Simulation summary

Calculations on pyrite-type GeN2 (Pa-3) (+1% biaxial strain in the (001) plane) with SevenNet-l3i5+D3(BJ) (machine-learned potential) yield a cell volume per atom of 9 Å3/atom.